V$_2$RuRhAs$_2$ (No. 115) (double counting: fixed, bands: pbesol, kelvin: 600) was studied in PBEsol+DMFT at 600 K with a fixed double counting, where its DMFT magnetic-ion character of the band-edge states (lesser of the two edge values, 0 if there is no gap or a broad band defines it) equals 0.00 %. Within r2SCAN, the (210) face of Co$_2$B (dicobalt boride) (No. 62) (outermost layer B, subsurface Co) is found to have a direction-averaged surface stress (tensile positive) of 3.3 N/m. CaAs$_2$S$_4$ (No. 1) was studied in r2SCAN and r2SCAN+rVV10, where its highest linear electro-optical (Pockels) coefficient equals 25.3 pm/V, its largest product of the cubed refractive index and the Pockels coefficient equals 631 pm/V and its max. EO figure of merit n³r/ε$_r$ (ε$_r$ parallel to the field) equals 34.7 pm/V. Within PBEsol, SrIrRhSe$_6$ (No. 149) is found to have a mass density of 6.874 g/cc, a mean nearest-neighbour distance of 2.544 Å, a unit cell dimension a of 6.861 Å, a cell length c of 5.075 Å and a ⟨d⟩ from the Se site to its 2 NNs of 2.490 Å. Within r2SCAN+rVV10, CaAsSe$_3$ (No. 1) is found to have a distance between the nearest arsenic and selenium atoms of 2.35 Å, a shortest Se–Se bond length of 2.59 Å and a distance between the nearest calcium and selenium atoms of 2.83 Å. Within r2SCAN, PrBO3 (Pnma) is found to have a 1D u$_{rms}$(Pr) at 298 K of 0.069 Å, a 1D u$_{rms}$(B) at 298 K of 0.073 Å and a 1D u$_{rms}$(O) at 298 K of 0.087 Å. Ti$_3$PbO (No. 221) was studied in MS-B86bl, where its calculated band gap equals 0.0 eV. Within AMSET without the carriers' screening of phonons (r2SCAN's bands fitted to HSE06's, with spin-orbit coupling), LiMoO$_2$ (No. 216) is found to have a fraction of electron scattering due to polar phonons in the pure crystal at 900 K of 95 %, an AMSET peak σS² along the most favourable axis divided by σS² along the least favourable axis at equal n-type doping and 900 K of 1.0, a peak n-type thermoelectric power factor S²σ at 900 K along the most favorable axis, from AMSET of 6.4 μW/(cm K²), an n-type electrical conductivity from AMSET at a carrier density of 10¹⁹ cm⁻³ and T = 900 K of 1 S/cm and a μ$_e$ (n = 10¹⁹ cm⁻³, 900 K, AMSET) of 1 cm2/V·s. Within r2SCAN, μ-Nb6Co7 (R-3m) is found to have a magnetization M of 0.0 Bohr magnetons per atom. Within r2SCAN, SrRhCu$_2$ (No. 160) is found to have an orbital-resolved DOS at E$_F$ for Sr 4d (eV⁻¹ per Sr atom) of 0.20, an orbital-resolved DOS at E$_F$ for Rh 4d (eV⁻¹ per Rh atom) of 0.77 and an orbital-resolved DOS at E$_F$ for Cu 3d (eV⁻¹ per Cu atom) of 0.16. Within r2SCAN, palladium at the ruthenium position in RuCo$_2$NiAl$_4$ (No. 123) (1 in 4) is found to have a substitutional energy of -0.2 eV. CdTiN$_2$ (No. 156) (on the lattice of ZnTiN2) was studied in DD-r2SCANH, where its calculated band gap equals 2.3 eV. BaPd4SnAs2 (P4/mmm) was studied in r2SCAN, where its atomic volume equals 20 Å³ per atom. Within r2SCAN, CoGaSn (No. 12) is found to have a density of states at the Fermi level of 0.35 per eV per atom. Li$_2$RaGeSe$_4$ (No. 121) (-2.4% uniaxial strain along [100], other dimensions held) was studied in SOGGA, where its effective mass of electrons equals 0.37 m₀. the junction between InGaAs (6.25% In) and AlGaAs (93.75% Al) on GaAs(110) was studied in HSE06 + SOC, where its conduction band step from the first layer to the second layer equals 0.185 eV, its valence band step from the second layer to the first layer equals 0.576 eV, its calculated band gap E$_g$ of the first layer equals 1.203 eV and its calculated band gap E$_g$ of the second layer equals 1.964 eV.